DFT results

formula & functional & remark & result & expt. \\
\hline
InSe(0001) [R3m]/ScAlN$_{2}$(010) [Pmc2$_{1}$] [wurtzite (10-10)] interface & r2SCAN+rVV10 with HSE06 band edges & - & VBO (film − the substrate) -0.48 eV; CBO (film − the substrate) -3.57 eV & - \\
AlInAs$_{2}$(100) [P$\bar{4}$m2] [zincblende (110)]/AgInSe$_{2}$(110) [I$\bar{4}$2d] interface & r2SCAN+rVV10 with dielectric-dependent hybrid r2SCAN band edges & not checked against measurements & VBO (film − the substrate) 0.38 eV; CBO (film − the substrate) 0.92 eV & - \\
HfSe$_{3}$(001) [P2$_{1}$/m]/SiC$_{2}$N$_{4}$(110) [Pn$\bar{3}$m] interface & r2SCAN+rVV10 with HSE06 band edges & - & VBO (film − the substrate) 1.92 eV; CBO (film − the substrate) -2.81 eV & - \\
SnS(100) [Pnma]/Ga$_{2}$Te$_{5}$(100) [I4/m] interface & r2SCAN+rVV10 with HSE06 band edges & - & VBO (film − the substrate) 1.09 eV; CBO (film − the substrate) 0.83 eV & - \\
SnO(001) [P4/nmm]/Ca$_{2}$ZnN$_{2}$(001) [I4/mmm] interface & r2SCAN+rVV10 with HSE06 band edges & - & VBO (film − the substrate) -0.157 eV; CBO (film − the substrate) -1.51 eV & - \\
CdS(0001)A [P6$_{3}$mc]/Bi$_{2}$Se$_{3}$(0001) [R$\bar{3}$m] interface & r2SCAN+rVV10 with HSE06 band edges & - & VBO (film − the substrate) 0.17 eV & - \\
PbTe(100) [Fm$\bar{3}$m]/Ge(100) [Fd$\bar{3}$m] interface & r2SCAN+rVV10 & this method missed its lab check & VBO (film − the substrate) -0.89 eV; CBO (film − the substrate) -0.97 eV & the interface of Ge with PbTe: valence band offset = 0.35 eV (in size, (110) face, amorphous Ge overlayer, staggered gaps, photoemission) \\
PtS$_{2}$(0001) [P$\bar{3}$m1]/BaSe(100) [Fm$\bar{3}$m] interface & r2SCAN+rVV10 with HSE06 band edges & - & VBO (film − the substrate) -0.32 eV; CBO (film − the substrate) -1.79 eV & - \\
TiO$_{2}$(110) [P4$_{2}$/mnm]/Si(111) [Fd$\bar{3}$m] interface & r2SCAN+rVV10 with HSE06 band edges & - & VBO (film − the substrate) -2.83 eV; CBO (film − the substrate) -0.57 eV & the interface of Si with TiO2 (amorphous): conduction band offset = 0.1 eV (TiO2's edge is the higher, film); the interface of Si with TiO2 (anatase): valence band offset = 1 eV (Si's edge is the higher, film, amorphous interfacial layer present, temperature-dependent leakage current) \\
La$_{2}$SiO$_{5}$(010) [P2$_{1}$/c]/CaTe(100) [Fm$\bar{3}$m] interface & r2SCAN+rVV10 with HSE06 band edges & - & VBO (film − the substrate) -2.72 eV; CBO (film − the substrate) 1.50 eV & - \\
Sr$_{3}$P$_{4}$(100) [Fdd2]/AlSb(100) [F$\bar{4}$3m] interface & r2SCAN+rVV10 with HSE06 band edges & - & VBO (film − the substrate) -0.46 eV; CBO (film − the substrate) -0.51 eV & - \\
Fm-3m BaSe(100) on I4/mcm RbN3(112) & r2SCAN+rVV10 with HSE06 band edges & - & VBO (film − the substrate) 1.49 eV; CBO (film − the substrate) -1.40 eV & - \\
MgO$_{2}$H$_{2}$(0001) [P$\bar{3}$m1]/HfO$_{2}$(111) [Fm$\bar{3}$m] interface & r2SCAN+rVV10 with HSE06 band edges & - & VBO (film − the substrate) 1.76 eV; CBO (film − the substrate) 2.87 eV & - \\
Ba$_{5}$Sb$_{4}$(100) [Cmce]/BN(0001) [P6$_{3}$/mmc] interface & r2SCAN+rVV10 with HSE06 band edges & - & VBO (film − the substrate) 2.66 eV; CBO (film − the substrate) -2.15 eV & - \\
MoSe$_{2}$(0001) [P6$_{3}$/mmc]/GeTe(111) [Fm$\bar{3}$m] interface & r2SCAN+rVV10 with HSE06 band edges & - & VBO (film − the substrate) -0.82 eV; CBO (film − the substrate) 0.30 eV & - \\
KAs(001) [P2$_{1}$2$_{1}$2$_{1}$]/SrS(100) [Fm$\bar{3}$m] interface & r2SCAN+rVV10 with HSE06 band edges & - & VBO (film − the substrate) 2.41 eV; CBO (film − the substrate) 0.336 eV & - \\